Calculated properties

CaIrB in Cmce, No. 64 by r2SCAN => unscreened Drude plasma frequency ħω_p 2.99 eV, smallest principal value of unscreened ħω_p 1.42 eV, lowest bulk plasmon energy 13.18 eV, solar-weighted absorptance of an optically thick sample 49 %, visible light transmittance of a 10 nm film 35 %, width of the hyperbolic region 0.00 eV
Ca$_5$Ga$_2$Al$_3$Sn in P$\bar{6}$m2, No. 187 by r2SCAN => unscreened Drude plasma frequency ħω_p 2.44 eV, smallest principal value of unscreened ħω_p 2.33 eV, lowest bulk plasmon energy 12.54 eV, −ε′/ε″ (633 nm) 0.02, solar-weighted absorptance of an optically thick sample 45 %, visible light transmittance of a 10 nm film 21 %
Zr2In9 in P-3m1 by r2SCAN => unscreened Drude plasma frequency ħω_p 4.51 eV, lowest bulk plasmon energy 12.29 eV, −ε′/ε″ (633 nm) 0.23, solar-weighted absorptance of an optically thick sample 35 %, visible light transmittance of a 10 nm film 15 %, width of the hyperbolic region 0.00 eV
La$_3$NiRh in C2/m, No. 12 by r2SCAN => unscreened Drude plasma frequency ħω_p 2.76 eV, smallest principal value of unscreened ħω_p 2.43 eV, lowest bulk plasmon energy 10.39 eV, −ε′/ε″ (633 nm) 0.12, solar-weighted absorptance of an optically thick sample 42 %, visible light transmittance of a 10 nm film 26 %
Sr$_2$Pd$_4$Ge$_3$As in P$\bar{4}$m2, No. 115 by r2SCAN => unscreened Drude plasma frequency ħω_p 4.47 eV, smallest principal value of unscreened ħω_p 2.72 eV, lowest bulk plasmon energy 12.40 eV, −ε′/ε″ (633 nm) 0.89, solar-weighted absorptance of an optically thick sample 35 %, visible light transmittance of a 10 nm film 42 %
ScMg$_8$ in I4/mmm, No. 139 by r2SCAN => unscreened Drude plasma frequency ħω_p 4.87 eV, smallest principal value of unscreened ħω_p 4.64 eV, lowest bulk plasmon energy 11.12 eV, −ε′/ε″ (633 nm) 1.2, solar-weighted absorptance of an optically thick sample 21 %, visible light transmittance of a 10 nm film 20 %
CaYCo$_4$Ge$_4$ in P4/mmm, No. 123 by r2SCAN => unscreened Drude plasma frequency ħω_p 3.23 eV, lowest bulk plasmon energy 16.62 eV, solar-weighted absorptance of an optically thick sample 48 %, visible light transmittance of a 10 nm film 34 %, width of the hyperbolic region 0.00 eV, ⟨ε$_2$^inter⟩ (800–2500 nm) 29
ordered HfTa$_{0.5}$Nb$_{2.5}$ in I4/mmm, No. 139 by r2SCAN => unscreened Drude plasma frequency ħω_p 6.43 eV, smallest principal value of unscreened ħω_p 5.20 eV, lowest bulk plasmon energy 13.04 eV, −ε′/ε″ (633 nm) 0.74, solar-weighted absorptance of an optically thick sample 32 %, visible light transmittance of a 10 nm film 35 %
ordered CaIn$_{0.5}$Al$_{0.5}$ in Fm$\bar{3}$m, No. 225 by r2SCAN => unscreened Drude plasma frequency ħω_p 6.05 eV, lowest bulk plasmon energy 10.78 eV, −ε′/ε″ (633 nm) 0.54, solar-weighted absorptance of an optically thick sample 35 %, visible light transmittance of a 10 nm film 31 %, ⟨ε$_2$^inter⟩ (800–2500 nm) 9.8
Cu$_3$Ag in Pmma, No. 51 by r2SCAN => unscreened Drude plasma frequency ħω_p 8.66 eV, smallest principal value of unscreened ħω_p 8.37 eV, −ε′/ε″ (633 nm) 1.7, solar-weighted absorptance of an optically thick sample 18 %, visible light transmittance of a 10 nm film 44 %, width of the hyperbolic region 0.00 eV
SrZnAl$_3$ in I4mm, No. 107 by r2SCAN => unscreened Drude plasma frequency ħω_p 4.59 eV, smallest principal value of unscreened ħω_p 2.44 eV, lowest bulk plasmon energy 12.74 eV, solar-weighted absorptance of an optically thick sample 41 %, visible light transmittance of a 10 nm film 17 %, width of the hyperbolic region 0.00 eV
Sc4Rh2Pd in R-3m by r2SCAN => unscreened Drude plasma frequency ħω_p 4.08 eV, lowest bulk plasmon energy 10.79 eV, −ε′/ε″ (633 nm) 0.14, solar-weighted absorptance of an optically thick sample 45 %, visible light transmittance of a 10 nm film 31 %, width of the hyperbolic region 0.00 eV